DFT results

| compound | symmetry | functional | result |
|---|---|---|---|
| AlCrPd6 | Cmmm | r2SCAN | energy above hull (E_hull) 28 meV/atom; energy of cohesion 4.34 eV/atom; D(E_F) 0.70 per eV per atom; band-structure Sommerfeld coefficient γ_band 13.28 mJ/(mol K²); crystal density 10.16 g/cm³ |
| As4HfNi4TiZr | Pm | r2SCAN | energy above hull (E_hull) 34 meV/atom; energy of cohesion 5.04 eV/atom; D(E_F) 0.20 per eV per atom; band-structure Sommerfeld coefficient γ_band 5.2 mJ/(mol K²); crystal density 8.29 g/cm³; DFT+SOC formation energy -0.785 eV/atom |